compound & symmetry & theory & result \\
\hline
AgMg3Pt2Y3 & P-62m, #189 & r²SCAN & mean Bader charge (Y) 1.63 e; mean Bader charge (Mg) 1.36 e; mean Bader charge (Pt) -2.97 e; mean Bader charge (Ag) -3.01 e \\
monoclinic caesium hydrogen sulphate & - & r²SCAN & mean Bader charge (Cs) 0.93 e; mean Bader charge (H) 0.66 e; mean Bader charge (S) 4.03 e; mean Bader charge (O) -1.41 e \\
AgGe2MgO6 & C2/c, #15 & r²SCAN & mean Bader charge (Ag) 1.07 e; mean Bader charge (Mg) 1.78 e; mean Bader charge (Ge) 2.45 e; mean Bader charge (O) -1.29 e \\
F2MnSb & R-3m, #166 & r2SCAN+U+rVV10 & mean Bader charge (Mn) 1.63 e; mean Bader charge (Sb) 0.04 e; mean Bader charge (F) -0.84 e \\